PET-OMat-S (machine-learned potential) predicts that CoGaMn4 (C2/m) has a unit cell volume of 141.9 Å³, a number of atoms in the cell of 12 and a volume per atom of 11.82 Å³. DFT (r2SCAN) gives Hf2RuZn (P4/mmm) a volume of the unit cell of 69.25 Å³ and a number of atoms in the cell of 4. DFT (r2SCAN) predicts that GeN4Nb3 (P-3m1) has a unit cell volume of 88.96 Å³ and a number of atoms in the cell of 8. DFT-PBEsol predicts that Cu2HgSe2SiTe2 (Fmm2) has a volume of the unit cell of 788.8 Å³ and a number of atoms in the cell of 32. SevenNet-l3i5 (machine-learned potential) predicts that C4Mo3Si2Zr3 (P-3m1) has a unit-cell volume (Z = 1) of 161.7 Å³. DFT (r2SCAN) gives Ti4Rh4Pt5 (I4/m) a conventional cell volume (Z = 2) of 385.6 Å³. hybrid DFT (HSE06) gives Rb2LuYO4 (Pnnm) a unit cell volume (Z = 2) of 267.0 Å³. DFT-PBEsol predicts that MnV8W3 (P-4m2) has a unit cell volume (12 atoms) of 163.0 Å³.